Computed values

1. CaLa<sub>3</sub>P<sub>4</sub> (calcium lanthanum phosphide) (Pm-3m, No. 221): r2SCAN+rVV10 interband ε<sub>2</sub> at 0.5 eV 13, interband ε<sub>2</sub> at 0.75 eV 5.2, interband ε<sub>2</sub> at 1 eV 5.4, interband ε<sub>2</sub> at 1.25 eV 7.5, interband ε<sub>2</sub> at 1.5 eV 6.3, interband ε<sub>2</sub> at 2 eV 4.8
2. Hf<sub>5</sub>P<sub>2</sub>Te<sub>4</sub> (R-3m, No. 166): r2SCAN+rVV10 interband ε<sub>2</sub> at 0.5 eV 35, interband ε<sub>2</sub> at 0.75 eV 35, interband ε<sub>2</sub> at 1 eV 30, interband ε<sub>2</sub> at 1.25 eV 25, interband ε<sub>2</sub> at 1.5 eV 21, interband ε<sub>2</sub> at 2 eV 15
3. Mg<sub>6</sub>Zn<sub>7</sub> intermetallic (R-3m, No. 166): r2SCAN meta-GGA interband ε<sub>2</sub> at 3 eV 7.2, interband ε<sub>2</sub> at 5 eV 1.5
4. Hf<sub>2</sub>Ir<sub>5</sub>GaB<sub>2</sub> (hafnium iridium gallium boride) (P4/mbm, No. 127): r2SCAN meta-GGA interband ε<sub>2</sub> at 0.5 eV 26, interband ε<sub>2</sub> at 0.75 eV 23, interband ε<sub>2</sub> at 1 eV 16, interband ε<sub>2</sub> at 1.25 eV 13, interband ε<sub>2</sub> at 1.5 eV 14, interband ε<sub>2</sub> at 2 eV 13
5. Sc<sub>4</sub>AuAl<sub>3</sub> intermetallic (P4/mmm, No. 123): r2SCAN meta-GGA interband ε<sub>2</sub> at 3 eV 12, interband ε<sub>2</sub> at 5 eV 6.9
6. YTe<sub>2</sub> (yttrium telluride) (Immm, No. 71): r2SCAN+rVV10 interband ε<sub>2</sub> at 3 eV 5.3, interband ε<sub>2</sub> at 5 eV 10
7. Nb<sub>2</sub>Fe<sub>3</sub>Ni intermetallic (P6<sub>3</sub>/mmc, No. 194): r2SCAN meta-GGA interband ε<sub>2</sub> at 3 eV 17, interband ε<sub>2</sub> at 5 eV 10
8. CuAg<sub>2</sub>Ga<sub>8</sub> intermetallic (Immm, No. 71): r2SCAN meta-GGA interband ε<sub>2</sub> at 0.5 eV 111, interband ε<sub>2</sub> at 0.75 eV 101, interband ε<sub>2</sub> at 1 eV 85, interband ε<sub>2</sub> at 1.25 eV 61, interband ε<sub>2</sub> at 1.5 eV 49, interband ε<sub>2</sub> at 2 eV 28